Simulation summary

crystal & symmetry & functional & result \\
\hline
Au$_2$SnSb & R$\bar{3}$m & AM05 & density of states N(E) averaged over approximately E$_F$ ± 0.2 eV 0.463 states/eV per atom; mean Fermi speed 10.17 10⁵ m/s \\
bcc elemental tantalum & - & rMS-RPBEl & density of states N(E) averaged over approximately E$_F$ ± 0.2 eV 1.325 states/eV per atom; mean Fermi speed 6.098 10⁵ m/s; energy relative to the Cccm phase -111.5 meV/atom \\